Computed values

According to DFT (r2SCAN), B2 HfRu (Pm-3m, no. 221) (on the lattice of LuRu) has a density of states within about 0.2 eV of the Fermi level of 0.166 states/eV per atom and a mean Fermi velocity of 5.827 10⁵ m/s. According to SevenNet-0+D3(BJ) (machine-learned potential), a sheet of Sb₄Se₃Te₃ (Cm, no. 8) (2 layers) has a cleavage energy of 0.49 J/m². At the r²SCAN+rVV10 level, RbCu₄S₃ (Cmcm, no. 63) shows a spin polarisation of the current, negative for the minority spin of 0.0 %, a root-mean-square Fermi velocity of 3.49 10⁵ m/s, a lowest plasma frequency of any direction of 0.58 eV, a resistivity times mean free path of 38.5 10⁻¹⁶ Ω m², a resistivity times mean free path, along the best axis of 14.6 10⁻¹⁶ Ω m² and a resistivity times mean free path, along the worst axis of 406.3 10⁻¹⁶ Ω m². According to DFT (PBEsol), CuAu-ordered Ga₂PAs (-2% biaxial strain in the (001) plane) has a transverse speed of sound in a polycrystal of 3.143 km/s and an elastic Debye temperature of 378.0 K.